Computed values

Within r²SCAN, NiTaSi in F-43m is found to have a cell volume V (12 atoms) of 178.6 Å³. Within r2SCAN+D4, NbZrTe in P4/nmm is found to have a unit-cell volume of 142.0 Å³ and a number of formula units Z of 2.